| Formula | Symmetry | Functional | Result |
|---|---|---|---|
| BaSbO3 | C2/m | vdW-DF2 | cell volume V 339.2 Å³; number of atoms in the cell 20; volume per atom 16.96 Å³ |
| HfIr2Sn2Sb | P-4m2 | DFT-r2SCAN | cell volume V (18 atoms) 381.6 Å³ |
| BaFe2Si2 | I4/mmm | PET-OMat-S (machine-learned potential) | cell volume V 193.8 Å³; number of formula units Z 2 |
| CdZnTe2 | Pmc21 | DFT-HSE06 | cell volume V 256.2 Å³; number of formula units Z 2 |